Calculated properties

At the HSE06+SOC level, electrons in scheelite-type NaTcO4 in I41/a shows a highest power factor over relaxation time (300 K) of 6.7 ×10¹⁰ W/(m K² s), a highest power factor over relaxation time (600 K) of 14 ×10¹⁰ W/(m K² s) and a highest power factor over relaxation time (900 K) of 19 ×10¹⁰ W/(m K² s).

At the r2SCAN+SOC level, hole carriers in ordered Sn0.75Ge0.25Te in No. 160 (remark: The undoped crystal's own electrons and holes change the coefficient by 10 μV/K or more up to 10¹⁸ per cm³ at 300 K, up to 10¹⁹ at 600 K and up to 10¹⁹ at 900 K, and the second set's often at heavier doping and lower temperature too. Those values hang on the gap, and on giving electrons and holes the same relaxation time. r2SCAN usually makes a gap too narrow. HSE06 gives these bands a gap of 0.17 eV) shows a highest power factor over relaxation time (300 K) of 23 ×10¹⁰ W/(m K² s), a highest power factor over relaxation time (600 K) of 58 ×10¹⁰ W/(m K² s) and a highest power factor over relaxation time (900 K) of 92 ×10¹⁰ W/(m K² s).

At the HSE06+SOC level, hole carriers in Sr2Ta2O7 (strontium pyrotantalate) in No. 36 shows a highest power factor over relaxation time (300 K) of 15 ×10¹⁰ W/(m K² s), a highest power factor over relaxation time (600 K) of 30 ×10¹⁰ W/(m K² s) and a highest power factor over relaxation time (900 K) of 41 ×10¹⁰ W/(m K² s).

At the r2SCAN+SOC level, hole carriers in beta-germanium(IV) sulfide shows a highest power factor over relaxation time (300 K) of 7.2 ×10¹⁰ W/(m K² s).